According to DFT (r2SCAN), Zn3SnS2F6 (P-3m1) has a single-crystal elastic constant C11 of 90.8 GPa, a single-crystal elastic constant C12 of 35.4 GPa, a single-crystal elastic constant C13 of 29.3 GPa, a single-crystal elastic constant C33 of 53.5 GPa, a single-crystal elastic constant C44 of 26.1 GPa and a single-crystal elastic constant C14 of 0.9 GPa. At the DFT (r2SCAN) level, Zr2Fe5B4 (Fmmm) shows a single-crystal elastic constant C44 of 144 GPa, a single-crystal elastic constant C55 of 88.9 GPa and a single-crystal elastic constant C66 of 102 GPa. At the DFT (r2SCAN) level, Y8CuAg2 (C2/m) shows a single-crystal elastic constant C46 of 2.9 GPa. According to DFT (r2SCAN), Mg3PdCu (Cmcm) has a single-crystal elastic constant C44 of 60.1 GPa, a single-crystal elastic constant C55 of 22.5 GPa and a single-crystal elastic constant C66 of 58.8 GPa. According to DFT (r2SCAN), Y3InO6 (Cmc21) has a single-crystal elastic constant C11 of 248 GPa, a single-crystal elastic constant C12 of 83.7 GPa, a single-crystal elastic constant C13 of 86.1 GPa, a single-crystal elastic constant C22 of 207 GPa, a single-crystal elastic constant C23 of 62.5 GPa and a single-crystal elastic constant C33 of 326 GPa. According to r2SCAN+rVV10, BaIn6Bi4 (P-6m2) (remark: elastically unstable) has a single-crystal elastic constant C11 of 35.5 GPa, a single-crystal elastic constant C12 of 39.4 GPa, a single-crystal elastic constant C13 of 35.9 GPa, a single-crystal elastic constant C33 of 46.3 GPa and a single-crystal elastic constant C44 of 4.6 GPa. According to DFT (r2SCAN), Sc2WMoC3 (Cm) has a single-crystal elastic constant C11 of 298 GPa, a single-crystal elastic constant C12 of 81.7 GPa, a single-crystal elastic constant C13 of 146 GPa, a single-crystal elastic constant C22 of 345 GPa, a single-crystal elastic constant C23 of 78.9 GPa and a single-crystal elastic constant C33 of 423 GPa. According to DFT (r2SCAN), Ba2Sr13 (P-1) has a single-crystal elastic constant C11 of 19.1 GPa, a single-crystal elastic constant C12 of 6.6 GPa, a single-crystal elastic constant C13 of 6.8 GPa, a single-crystal elastic constant C22 of 17.9 GPa, a single-crystal elastic constant C23 of 9.3 GPa and a single-crystal elastic constant C33 of 17.0 GPa. At the r2SCAN+rVV10 level, C13H11N3O3 (Pc) shows a single-crystal elastic constant C44 of 5.8 GPa, a single-crystal elastic constant C55 of 6.9 GPa, a single-crystal elastic constant C66 of 11.0 GPa, a single-crystal elastic constant C15 of 3.6 GPa, a single-crystal elastic constant C25 of 0.2 GPa and a single-crystal elastic constant C35 of 4.2 GPa. According to DFT (r2SCAN), Pt5In2S6 (P21/c) has a single-crystal elastic constant C11 of 115 GPa, a single-crystal elastic constant C12 of 46.3 GPa, a single-crystal elastic constant C13 of 66.8 GPa, a single-crystal elastic constant C22 of 129 GPa, a single-crystal elastic constant C23 of 41.3 GPa and a single-crystal elastic constant C33 of 86.8 GPa. According to DFT (r2SCAN), Ca2MgGa3 (Cm) has a single-crystal elastic constant C46 of 10.2 GPa. At the DFT (r2SCAN) level, Sr4Mg3Rh2 (C2/m) shows a single-crystal elastic constant C44 of 17.9 GPa, a single-crystal elastic constant C55 of 11.6 GPa, a single-crystal elastic constant C66 of 21.8 GPa, a single-crystal elastic constant C15 of -1.6 GPa, a single-crystal elastic constant C25 of -3.6 GPa and a single-crystal elastic constant C35 of 2.7 GPa.